DFT results

Crystal  Space group  Functional  Cell volume [Å³]  Number of formula units Z  Volume per atom [Å³]
NbZr₃Se₆Te₂  P3m1, #156  rev-vdW-DF2  306.1  1  25.51